Simulation summary

- ordered NaI0.5Br0.5 [P4/mmm]: HSE06@PBE theoretical E_g 4.84 eV
- ordered Rb0.5Na0.5MgF3 [P4mm]: PBEsol, harmonic PBEsol frequency of the lowest zone-center optical mode (imaginary given as negative) 56 1/cm, GGA-PBEsol frequency of the top Gamma-point phonon excluding the LO shift 470 1/cm, min ω_ph(q) over cell-doubling q (PBEsol, < 0 if imaginary) -49 1/cm, PBEsol frequency of the most unstable phonon mode (negative, or 0 if no mode is unstable) -49 1/cm, ω_max (PBEsol phonons) 557 1/cm
- Pb2BaS3 [P-3m1]: r²SCAN+rVV10 averaged effective mass of the heavier carrier type (electron or hole) 0.50 m_e
- Cd2SrBr3Cl3 [P31m]: r²SCAN+D3 formation energy -1.69 eV/atom
- rock-salt yttrium monoselenide: a learned potential, harmonic, on a structure that the potential relaxed and DFT didn't lowest zone-center optical phonon frequency (MLIP, imaginary shown as negative) 221 1/cm, highest zone-centre mode wavenumber from an ML force field neglecting LO/TO splitting 221 1/cm, phonon ω_min over cell-doubling q (ML potential, < 0 if imaginary) 51 1/cm, largest imaginary phonon frequency from a machine-learning potential (given as negative, 0 if none) 0 1/cm, maximum phonon frequency (machine-learning potential) 221 1/cm, mean phonon frequency ⟨ω⟩ (MLIP) 144 1/cm
- rock-salt SnP [Fm-3m]: PET-OMat-S (machine-learned potential) longitudinal wave velocity of the polycrystalline aggregate 4.611 km s⁻¹, transverse elastic wave velocity in the polycrystal 2.689 km s⁻¹, elastic Debye temperature θ_D 317.3 K
- ordered Cd0.5Zn0.5S [P-4m2], at 0.5 GPa: Stillinger-Weber (force field) cell volume per atom 22.0 Å³ per atom
- 1T-titanium diselenide, atomically thin sheet, 1 layer: DFT (LDA) cleavage energy E_cl 0.32 J/m2